Simulation summary

[r2SCAN+rVV10] potassium peroxide (110) (Cmce)/Ca3SiO(001) (Pnma): ideal work of separation (W_sep) = 1.82 J/m2, shortest distance across the interface = 2.12 Å
[r2SCAN+rVV10] rubidium chloride (110) (Fm-3m)/silicon carbide (110) (F-43m): ideal work of separation (W_sep) = 0.61 J/m2, shortest distance across the interface = 2.27 Å, interface dipole potential step ΔV = -2.89 eV
[r2SCAN+rVV10] titanium(10-10) (P63/mmc)/gallium fluoride (10-14) (R-3c), coincidence cell 4 (remark: this method failed a lab check: work of separation): ideal work of separation (W_sep) = 3.52 J/m2
[r2SCAN+rVV10] ceria(110) covered by ruthenium(0001) (remark: this method failed a lab check: a work of adhesion's change between two substrates): separation work = 1.80 J/m2, effective work of adhesion min(W_sep, 2γ_metal) = 1.80 J/m2, equilibrium wetting angle θeq = 116 degrees
[r2SCAN+rVV10] aluminum fluoride (01−12) covered by bismuth(0001) (remark: this method failed a lab check: a work of adhesion's change between two substrates): separation work = 0.230 J/m2, effective work of adhesion min(W_sep, 2γ_metal) = 0.231 J/m2, equilibrium wetting angle θeq = 105 degrees
[r2SCAN+rVV10] copper(111) (Fm-3m)/chromium aluminum carbide (0001) (P63/mmc): ideal work of separation (W_sep) = 4.19 J/m2, shortest distance across the interface = 2.36 Å, work function of the film minus that of the substrate = 0.26 eV
[r2SCAN+rVV10] GeAsSe(001) (Pnna)/Zr3GeO8(001) (I-42m): ideal work of separation (W_sep) = 0.460 J/m2, shortest distance across the interface = 3.08 Å, interface dipole potential step ΔV = -0.710 eV
[r2SCAN+rVV10] Ti3B4(001) (Immm)/scandium trialuminide (111) (Pm-3m): ideal work of separation (W_sep) = 2.63 J/m2, shortest distance across the interface = 2.37 Å, work function of the film minus that of the substrate = -0.555 eV